Computed values

Cs2TaOBr4Cl [I4mm]
functional: HSE06
remark: doubtful: it includes the strain energy of another functional's geometry
mixing energy relative to Cs2TaOCl5 and Cs2TaOBr5 in the I4mm structure: 7.379 meV per atom